BaHfV2O8 (space group P-3m1) by HSE → unit cell volume (12 atoms) 198.8 Å³, volume per atom 16.56 Å³
FeB-type HfSi by GGA-PBE → volume of the conventional unit cell 137.9 Å³, number of formula units Z 4
orthorhombic CuGaZrSe₃ (space group Cmcm) by r²SCAN → unit cell volume (24 atoms) 530.4 Å³, volume per atom 22.10 Å³
monoclinic Mg₂ClI₃ (space group Pm) by rVV10 → volume of the conventional unit cell 192.8 Å³, number of formula units Z 1